We ran BEEF-vdW on NbAl in P4/mmm and found that its calculated VBM–CBM gap is 0.00 eV.